First-principles data

A neutral tellurium-on-selenium antisite defect (TeSe) in a sheet of WSeTe (periodic cell with 36 atoms) was studied in DFT-PBE (remark: doubtful), where its CBM depth below vacuum equals 3.84 eV.
A sheet of InSb3Te6 (space group Cm) (2 layers) was studied in PBE+D3 (remark: doubtful), where its CBM depth below vacuum equals 4.29 eV.
Within DFT-PBE, an anatase-type zirconium dioxide(001) slab (slab thickness = 10.8 Å) is found to have a CBM depth below vacuum of 2.78 eV. Experiment gives ZrO2 (phase not stated) a surface electron affinity of 2.07 eV.
The (111) surface of Cs2SnI6 (space group Fm-3m) (20.0 Å film) was studied in DFT-PBE, where its CBM depth below vacuum equals 5.51 eV.
An ultrathin sheet of monoclinic TaWS4 (space group Cm) (1L nanosheet) was studied in PBE+D3(BJ), where its CBM depth below vacuum equals 5.61 eV.
Within DFT-PBEsol, the (11-20) face of rhombohedral lithium antimonate (LiSbO3) (space group R-3) (slab thickness = 10.4 Å) is found to have a CBM depth below vacuum of 5.08 eV.
Within SCAN, a (001)-oriented slab of tin dioxide (SnO2) (~8 Å thick) is found to have a CBM depth below vacuum of 6.54 eV.
Within HSE06@PBE, a sheet of Ga2TeS (remark: doubtful) is found to have a CBM depth below vacuum of 4.38 eV.